compound, symmetry, method, remark, result
GaP, -, r²SCAN, -, unit-cell volume 164.5 Å³; number of atoms in the cell 8
Ag4ZrSe4, I-42m, r²SCAN, -, unit-cell volume 470.5 Å³; number of formula units Z 2
CsCl-type TiAu, -, LDA, doubtful, unit-cell volume 32.52 Å³; number of atoms in the cell 2
In3NPSb, P3m1, revPBE+D3(BJ), -, unit-cell volume 148.3 Å³; number of atoms in the cell 6
YPtPO, P4/nmm, SevenNet-0 (machine-learned potential), doubtful: it relaxed to a cell whose proportions differ from the given one's by over 8%, unit-cell volume 136.2 Å³; number of atoms in the cell 8
SiGe, P3m1, HSE06, -, unit-cell volume (8 atoms) 170.9 Å³
ZrTi3Ge2, Fmm2, r²SCAN, -, unit-cell volume 412.3 Å³; number of formula units Z 4; volume per atom 17.18 Å³
Sr10Si6F, I-42m, r²SCAN, -, unit-cell volume 1024 Å³; number of atoms in the cell 34
ZrTiCu, P4/nmm, r²SCAN, -, unit-cell volume 104.0 Å³; number of formula units Z 2
TaNb3Se8, P2/m, r²SCAN, -, unit-cell volume 269.6 Å³; number of formula units Z 1
NaCaYTe3, P3m1, r²SCAN, -, unit-cell volume 194.9 Å³; number of formula units Z 1
AlAg3, Pm-3m, MACE-MPA-0 (machine-learned potential), -, unit-cell volume 68.76 Å³; number of formula units Z 1